Simulation summary

Calculations on HgCdP4 [Pc] with r2SCAN+rVV10 yield a ΔEf of -0.09 eV atom⁻¹.